Calculated properties

SnAgLu (space group P6_3mc, hexagonal)
functional: MACE-MPA-0 (machine-learned potential)
volume of the conventional unit cell (6 atoms): 138.1 Å³

CdMg3S3Se (space group Cm, monoclinic)
functional: PBEsol
volume of the conventional unit cell: 382.8 Å³
number of atoms in the cell: 16